At the rVV10 level, Ni2MnIn (Fm-3m) shows a conventional cell volume (16 atoms) of 224.8 Å³. At the r2SCAN+rVV10 level, AlAs (aluminum arsenide) (#55) shows a conventional cell volume (16 atoms) of 370.4 Å³ and a volume per atom of 23.15 Å³. At the r2SCAN meta-GGA level, VSn2 (#140) shows a conventional cell volume of 241.4 Å³ and a number of formula units Z of 4. At the SevenNet-0 (machine-learned potential) level, ErSF (#129) (remark: not the ground state) shows a conventional cell volume of 95.93 Å³, a number of atoms in the cell of 6 and a volume per atom of 15.99 Å³. At the r2SCAN meta-GGA level, Sc5In2Al (#139) shows a conventional cell volume (Z = 2) of 355.8 Å³. According to r2SCAN+D4, Zn2AgInTe4 (#121) has a conventional cell volume (Z = 2) of 492.9 Å³. At the DFT (PBEsol) level, Zr2Pd2AlSb (#122) shows a conventional cell volume (24 atoms) of 484.3 Å³. At the r2SCAN+rVV10 level, Mn3V2PtC2 (#8) (remark: doubtful) shows a conventional cell volume of 176.9 Å³, a number of formula units Z of 2 and a volume per atom of 11.05 Å³.